With PBEsol+DMFT, we obtain for NbSe2 [Cmcm] a Sommerfeld coefficient of 9.186 mJ/(mol K²). Measurements on NbSe2 (2H, P63/mmc) find a Sommerfeld coefficient of 18.51 mJ/(mol K²).